First-principles data

Q: What does HSE06 + spin-orbit coupling give for holes in orthorhombic Ni₂BaP₄?
A: The Seebeck coefficient at 900 K and a carrier concentration of 1e+18 cm⁻³ is 18 μV K⁻¹, the Seebeck coefficient at 900 K and a carrier concentration of 1e+19 cm⁻³ is 18 μV K⁻¹, the Seebeck coefficient at 900 K and a carrier concentration of 1e+20 cm⁻³ is 18 μV K⁻¹ and the Seebeck coefficient at 900 K and a carrier concentration of 1e+21 cm⁻³ is 18 μV K⁻¹.